Computed values

Task: estimate the HSE result for a Ta–Cl defect pair (Ta_W–Cl_Se) in 2H-tungsten diselenide (P63/mmc, no. 194) (remark: shallow levels aren't counted).
Answer: only stable charge 0 e